* cubic AgFeIr₂ (Fm3̄m): PET-OMat-S (machine-learned potential) unit cell volume (16 atoms) 235.3 Å³, volume per atom 14.71 Å³